Calculated properties

When MgAuInS2 (space group C2/m) is calculated with r2SCAN+rVV10, the unit cell volume is 2786 Å³, the number of atoms in the cell is 140 and the volume per atom is 19.90 Å³.